{"compound": "In2Ga2Al2N3AsP2", "space_group": "P1", "method": "PET-OMat-S (machine-learned potential)", "unit cell volume [Å³]": 209.5, "number of formula units Z": 1, "volume per atom [Å³]": 17.46}
{"compound": "BiF3", "space_group": "Fm-3m", "method": "SevenNet-l3i5 (machine-learned potential)", "conventional cell volume (Z = 4) [Å³]": 191.3, "volume per atom [Å³]": 11.95}
{"compound": "triclinic AgHg₂InSe₂S₂", "space_group": "P1", "method": "r2SCAN", "cell volume [Å³]": 432.3, "number of atoms in the cell": 16}
{"compound": "tetragonal Ca₂ZnO₂ClBr", "space_group": "I4mm", "method": "SevenNet-l3i5+D3(BJ) (machine-learned potential)", "cell volume (14 atoms) [Å³]": 241.4}
{"compound": "trigonal Sc₂O₂Se", "space_group": "P3̄m1", "method": "HSEsol", "cell volume V [Å³]": 69.50, "number of formula units Z": 1}
{"compound": "RbBiGeS4", "space_group": "P21/c", "method": "HSE06", "volume of the unit cell (28 atoms) [Å³]": 814.8}
{"compound": "CaPd2Sn", "space_group": "R-3m", "method": "PBEsol", "cell volume (hexagonal axes, 12 atoms) [Å³]": 244.9}
{"compound": "monoclinic Ba₂Ca₃O₅", "space_group": "P2₁/m", "method": "r2SCAN", "unit cell volume [Å³]": 1316, "number of formula units Z": 8}
{"compound": "rhombohedral SrLaCoTiO₆", "space_group": "R3̄", "method": "r²SCAN+U", "unit-cell volume (hexagonal axes) [Å³]": 682.2, "number of atoms in the cell": 60, "volume per atom [Å³]": 11.37}
{"compound": "monoclinic PtAg", "space_group": "Pm", "method": "PBEsol", "volume of the conventional unit cell (6 atoms) [Å³]": 93.75, "volume per atom [Å³]": 15.62}
{"compound": "monoclinic PtWSe₂Te₂", "space_group": "Pm", "method": "vdW-DF-cx", "unit cell volume (6 atoms) [Å³]": 142.1, "volume per atom [Å³]": 23.69}
{"compound": "monoclinic Y₂WO₆", "method": "r²SCANh", "cell volume (36 atoms) [Å³]": 445.0}
{"compound": "tetragonal Ta₄VCr₅", "space_group": "P4/mmm", "method": "r2SCAN", "unit cell volume (10 atoms) [Å³]": 141.8}
{"compound": "orthorhombic MnFeGaO₄", "space_group": "Imma", "method": "r2SCAN", "unit-cell volume (28 atoms) [Å³]": 302.1}
{"compound": "rock-salt CaTe", "space_group": "Fm3̄m", "method": "PBEsol+SOC", "unit cell volume (8 atoms) [Å³]": 249.6}
{"compound": "ZrPt2Zn", "space_group": "Pmmn", "method": "r2SCAN", "unit cell volume (Z = 2) [Å³]": 129.5, "volume per atom [Å³]": 16.19}
{"compound": "tetragonal V₅Mo", "space_group": "P4/mmm", "method": "r²SCAN+SOC", "unit-cell volume [Å³]": 81.68, "number of formula units Z": 1}
{"compound": "orthorhombic AgF₂", "method": "PBE+D3(BJ)", "volume of the unit cell [Å³]": 173.3, "number of atoms in the cell": 12, "volume per atom [Å³]": 14.45}
{"compound": "monoclinic Zn₃Al₂Te₆", "space_group": "C2", "method": "r2SCAN", "volume of the conventional unit cell (Z = 2) [Å³]": 662.9, "volume per atom [Å³]": 30.13}
{"compound": "tetragonal SrF₂", "space_group": "P4₂/mnm", "method": "r2SCAN", "cell volume (6 atoms) [Å³]": 116.5}
{"compound": "Nb₂CAs MAX phase", "method": "PET-OMat-S (machine-learned potential)", "unit-cell volume [Å³]": 116.8, "number of formula units Z": 2}
{"compound": "orthorhombic TaRuCoPt", "space_group": "Pmmm", "method": "PBEsol", "cell volume (Z = 1) [Å³]": 54.93, "volume per atom [Å³]": 13.73}
{"compound": "Ge2N2O", "space_group": "Cmc21", "method": "r2SCAN", "volume of the conventional unit cell (20 atoms) [Å³]": 276.0, "volume per atom [Å³]": 13.80}
{"compound": "monoclinic ordered Al₀.₅Ga₁.₅Se₃", "space_group": "Cm", "method": "HSE06", "cell volume (20 atoms) [Å³]": 567.7}